Simulation summary

| Formula | Space group | Case | Functional | Result |
|---|---|---|---|---|
| orthorhombic ScAlSe3 | Pnma, no. 62 | - | r2SCAN+rVV10 | calculated smallest direct gap 2.06 eV |
| barium palladium germanide BaPdGe<sub>3</sub> | I4mm | -2% uniaxial strain along [110] | SevenNet-l3i5 (machine-learned potential) | lowest Γ-point phonon frequency excluding acoustic modes (imaginary reported as negative) 59.74 1/cm |
| TiSiC<sub>2</sub> | P6<sub>3</sub>mc | on the lattice of HfSiC2 | B3LYP | calculated bandgap 2.49 eV |
| SrCa4O5 | C2/m | electrons | HSE06 with spin–orbit coupling | Seebeck coefficient α for a doping density of 1e+18/cm³ at 600 K -614 μV/K; Seebeck coefficient α for a doping density of 1e+19/cm³ at 600 K -416 μV/K; Seebeck coefficient α for a doping density of 1e+20/cm³ at 600 K -225 μV/K; Seebeck coefficient α for a doping density of 1e+21/cm³ at 600 K -76 μV/K |
| MoO<sub>3</sub> (molybdic oxide) | P6<sub>3</sub> | at 300 K | r²SCAN | percentage ratio of third-order to harmonic forces under classical thermal sampling 14; % of heat-carrying phonon scattering from 4ph processes 5; tunnelling contribution as a percentage of thermal conductivity 3 |
| KNa2FeO3 | Pnma | (001) surface, ending in 2 Na over O, from the bulk band edges | r2SCAN+U | conduction band minimum below the vacuum level -1.15 eV |
| La-Co-Zn-Cd compound La<sub>4</sub>Co<sub>2</sub>ZnCd<sub>2</sub> | Pm | - | r²SCAN | minimum distance from Cd to its nearest neighbors 3.001 Å; maximum first-shell Cd–neighbour separation r<sub>max</sub> 3.486 Å |
| lanthanum rhodium copper boride LaRh<sub>2</sub>Cu<sub>2</sub>B | Cmm2 | - | r²SCAN | EFG tensor eigenvalue V<sub>zz</sub> for B -0.65 ×10²¹ V/m²; B quadrupolar asymmetry parameter η<sub>Q</sub> 0.33; B NQCC (absolute value) 0.636 MHz; highest nuclear quadrupole resonance frequency of boron 0.324 MHz |
| barium calcium iridium silicide BaCaIr<sub>2</sub>Si<sub>2</sub> | P4mm | - | r2SCAN+rVV10 | single-crystal elastic constant C11 176 GPa; single-crystal elastic constant C12 57.4 GPa; single-crystal elastic constant C13 23.5 GPa; single-crystal elastic constant C33 25.5 GPa; single-crystal elastic constant C44 25.5 GPa; single-crystal elastic constant C66 92.3 GPa |
| Cu<sub>3</sub>O<sub>2</sub>AsF<sub>6</sub>(001) slab | C2/m | O-terminated, with 3 Cu beneath | r2SCAN+rVV10 | work function 5.29 eV |
| BiAgOSe | P4/nmm | - | LDA | lowest Γ-point phonon frequency excluding acoustic modes (imaginary reported as negative) 41.48 1/cm |
| Hg<sub>3</sub>CdS<sub>2</sub>Te<sub>2</sub> | Amm2 | - | r2SCANh | calculated bandgap 0.31 eV |